Computed values

formula & space group & theory & result \\
\hline
PdCdO₃ & #148 & r²SCAN & unit cell volume (hexagonal axes) 365.7 Å³; number of formula units Z 6 \\
AgRu₄Nb₃ & #139 & HSE & cell volume V 246.9 Å³; number of atoms in the cell 16 \\